[r2SCAN] Hf3Zr2WN6 [P3m1]: volume of the conventional unit cell = 137.7 Å³, number of formula units Z = 1, volume per atom = 11.48 Å³
[PBE] CdNiSr [Pnma, no. 62]: volume of the conventional unit cell = 281.6 Å³, number of atoms in the cell = 12, volume per atom = 23.47 Å³
[HSE06+D3(BJ)] Ti3TeSe5 [P31m, no. 157]: volume of the conventional unit cell (9 atoms) = 189.7 Å³, volume per atom = 21.07 Å³
[PBEsol] ZnEu [P4/mmm, no. 123]: volume of the conventional unit cell = 48.59 Å³, number of formula units Z = 1
[r2SCAN] Al2V5H3 [R-3m, no. 166]: volume of the conventional unit cell (hexagonal axes, 30 atoms) = 306.0 Å³, volume per atom = 10.20 Å³
[r²SCAN+rVV10] TaMnS4 [P2/m]: volume of the conventional unit cell (6 atoms) = 120.1 Å³, volume per atom = 20.01 Å³
[PBE] Co2HfSc [Fm-3m, no. 225]: volume of the conventional unit cell (16 atoms) = 248.4 Å³
[HSE12s] WGe2 [I4/mmm, no. 139]: volume of the conventional unit cell = 89.15 Å³, number of atoms in the cell = 6
[r2SCAN] Mn [Im-3m]: volume of the conventional unit cell = 29.86 Å³, number of atoms in the cell = 2, volume per atom = 14.93 Å³
[r2SCAN] Sc5C2 [R-3m, no. 166]: volume of the conventional unit cell (hexagonal axes) = 395.4 Å³, number of formula units Z = 3, volume per atom = 18.83 Å³
[optPBE-vdW] SnO2 [Pnma, no. 62]: volume of the conventional unit cell = 163.2 Å³, number of atoms in the cell = 12
[r2SCAN] Y3TiO6 [P-62m]: volume of the conventional unit cell (Z = 1) = 171.1 Å³
[PBEsol] CuCoTi2 [P4/mmm, no. 123]: volume of the conventional unit cell = 53.17 Å³, number of atoms in the cell = 4, volume per atom = 13.29 Å³
[r2SCAN] D022 Ni3Ta: volume of the conventional unit cell (8 atoms) = 96.04 Å³, volume per atom = 12.01 Å³
[r2SCAN] Fe2LaC2 [I4/mmm, no. 139]: volume of the conventional unit cell = 123.4 Å³, number of atoms in the cell = 10
[r²SCAN+U] Ca2CoF7 [Pnma]: volume of the conventional unit cell (Z = 4) = 536.8 Å³